Simulation summary

## non-crystalline Zr–Co (67 at.% Zr and 33 at.% Co)
r2SCAN results
remark: a learned potential made the glass
dens.: 7.17 g/cm3

## Li2 Pu1 S4 Sb1 (P2/m, #10)
r2SCAN results
calculated energy gap: 0.79 eV

## Fe5 Mn3 (Cmmm, #65)
r2SCAN results
stiffness matrix element C11: 236 GPa
stiffness matrix element C12: 24.1 GPa
stiffness matrix element C13: 118 GPa
stiffness matrix element C22: 229 GPa
stiffness matrix element C23: 101 GPa
stiffness matrix element C33: 142 GPa

## Pnma NiSi(011) on Pmn21 Cu2HgSiS4(110)
r²SCAN+rVV10 results
shortest interatomic distance across the interface: 2.16 Å
dipole potential step across the interface: 0.279 eV

## As4 Ni3 Pd1 Ti1 Zr2 (Pm, #6)
r2SCAN results
dNN(Ni–As): 2.33 Å
dNN(Pd–As): 2.51 Å
dNN(Zr–As): 2.61 Å
dNN(Ti–As): 2.64 Å

## Ba1 Bi2 (P21/m, #11)
r²SCAN+rVV10 results
absorptive part of the interband relative permittivity at 0.5 eV: 12
absorptive part of the interband relative permittivity at 0.75 eV: 13
absorptive part of the interband relative permittivity at 1 eV: 14
absorptive part of the interband relative permittivity at 1.25 eV: 23
absorptive part of the interband relative permittivity at 1.5 eV: 21
absorptive part of the interband relative permittivity at 2 eV: 19

## C1 La2 O7 Si1 (P-1, #2)
HSE06 results
calculated minimum direct band gap: 6.36 eV
calculated band gap including spin-orbit coupling: 6.32 eV

## C15 LaIr2
r2SCAN results
real part of the relative permittivity at 633 nm: -17
imaginary dielectric function ε2(633 nm): 28

## Ca2Rh5B4 (Fmmm), (001) surface, ending in Ca over 2 B
r2SCAN results
E_vac − EF: 1.89 eV

## Ba1 N2 Si1 (Cmce, #64), holes in the valence band
r²SCAN+SOC results
thermoelectric power at 600 K and a carrier density of 1e+18 cm⁻³: 679 uV/K
thermoelectric power at 600 K and a carrier density of 1e+19 cm⁻³: 482 uV/K
thermoelectric power at 600 K and a carrier density of 1e+20 cm⁻³: 293 uV/K
thermoelectric power at 600 K and a carrier density of 1e+21 cm⁻³: 138 uV/K

## Bi2 O10 Se3 (C2/c, #15), F at the O position, site 8f at 0.21 0.4 0.02, in equilibrium with the phases into which the crystal would decompose
r²SCAN with HSE06 band edges results
formation energy at the VBM for charge state +1: -1.05 eV
formation energy at the VBM for charge state 0: 1.27 eV
formation energy at the VBM for charge state -1: 4.31 eV

## Al1 Cu3 (Pmmn, #59)
r2SCAN results
calculated energy gap: 0.00 eV